Calculated properties

With the Bethe-Salpeter equation (on r²SCAN's bands), we obtain for orthorhombic GaOF (Pmn21, no. 31) an energy of the first bright exciton relative to the lowest singlet exciton of 0.000 meV.